Simulation summary

DFT-PBEsol gives monoclinic PbSn4Te5 in C2/m, no. 12 a volume of the conventional unit cell of 630.9 Å³ and a number of formula units Z of 2.
DFT (r2SCAN) predicts that tetragonal Pt4Zn5Ge3 in P-42m, no. 111 has a volume of the conventional unit cell (Z = 1) of 207.2 Å³ and a volume per atom of 17.27 Å³.
PET-MAD-S 1.6 (machine-learned potential) predicts that orthorhombic CdZn3S2Se2 in Pmm2, no. 25 has a volume of the conventional unit cell (8 atoms) of 179.8 Å³ and a volume per atom of 22.48 Å³.
DFT-PBEsol predicts that tetragonal In3Al2Sb5 in I-4m2, no. 119 has a volume of the conventional unit cell of 648.1 Å³ and a number of atoms in the cell of 20.
GFN1-xTB (tight binding) predicts that Ga5SbAs6 in Pmm2 has a volume of the conventional unit cell of 298.3 Å³, a number of atoms in the cell of 12 and a volume per atom of 24.86 Å³.
B3LYP gives orthorhombic Ba2InSbSe5 in Cmc21, no. 36 a volume of the conventional unit cell (36 atoms) of 1168 Å³.
r²SCAN+rVV10 predicts that orthorhombic RbK2GaBi2 in Ibam, no. 72 has a volume of the conventional unit cell (Z = 4) of 982.3 Å³.
r²SCAN+rVV10 predicts that monoclinic Cs2MgSnS4 in C2, no. 5 has a volume of the conventional unit cell of 522.6 Å³ and a number of formula units Z of 2.
GFN1-xTB (tight binding) predicts that hexagonal ReRu9 in P-6m2, no. 187 has a volume of the conventional unit cell (10 atoms) of 142.4 Å³.
r²SCAN+rVV10 gives orthorhombic RbPrZnS3 in Pnma, no. 62 a volume of the conventional unit cell of 599.0 Å³ and a number of formula units Z of 4.
DFT (LDA) gives tetragonal SrPd2ZnAl in I-4m2, no. 119 a volume of the conventional unit cell of 188.2 Å³, a number of atoms in the cell of 10 and a volume per atom of 18.82 Å³.
PET-OMat-S (machine-learned potential) predicts that stannite Cu2HgGeS4 in I-42m, no. 121 has a volume of the conventional unit cell of 326.7 Å³, a number of formula units Z of 2 and a volume per atom of 20.42 Å³.
DFT (r2SCAN) predicts that hexagonal LaHS in P63/mmc, no. 194 has a volume of the conventional unit cell (Z = 2) of 108.9 Å³.
vdW-DF3-opt2 gives orthorhombic CsCaInS3 in Cmcm, no. 63 a volume of the conventional unit cell (Z = 4) of 699.1 Å³.
PET-OMat-S (machine-learned potential) gives rhombohedral Ga2ScInO6 in R3, no. 146 a volume of the conventional unit cell (hexagonal axes) of 339.6 Å³ and a number of atoms in the cell of 30.
DFT-PBEsol predicts that orthorhombic CdZnO2 in Pmc21, no. 26 has a volume of the conventional unit cell (8 atoms) of 111.2 Å³.